First-principles data

* NbCrN (P4/nmm), +0.5% uniaxial strain along [110]: GGA-PBEsol DOS within ~0.2 eV of EF 0.385 states/eV per atom, E_strain 0.511 meV/atom, longitudinal stress in uniaxial tension (+) or compression (−) 3.255 GPa